DFT results

zincblende GaAs by revTPSS -> unit cell volume 181.8 Å³, number of atoms in the cell 8
GaAl7 [P4/mmm] by PBEsol -> unit cell volume (8 atoms) 130.2 Å³
Ca3Cu2Ga [P4/mmm] by r2SCAN -> unit cell volume (6 atoms) 136.6 Å³
SrCa2Ni9 [R-3m] by r2SCAN -> unit cell volume (hexagonal axes) 523.8 Å³, number of formula units Z 3
C9H5F3MoO3 [P1] by r2SCAN+D3(BJ) -> unit cell volume 246.0 Å³, number of formula units Z 1
ZnCd3O4 [P-43m] by PBE -> unit cell volume 124.6 Å³, number of formula units Z 1, volume per atom 15.57 Å³
cubic antiperovskite Sr3SiO [Pm-3m] by HSE06 -> unit cell volume (Z = 1) 127.3 Å³
rocksalt CdS [Fm-3m] by PBE -> unit cell volume 165.3 Å³, number of formula units Z 4
Cu5C2S [P3] by r2SCAN -> unit cell volume 706.7 Å³, number of atoms in the cell 56
Ba2MgBi2 [Cmc21] by PBEsol -> unit cell volume 779.0 Å³, number of formula units Z 4
HfTiRh6In4 [Amm2] by MACE-MPA-0 (machine-learned potential) -> unit cell volume 402.0 Å³, number of formula units Z 2
GaAlTeO6 [Cmmm] by HSE06 -> unit cell volume (Z = 4) 358.2 Å³, volume per atom 9.950 Å³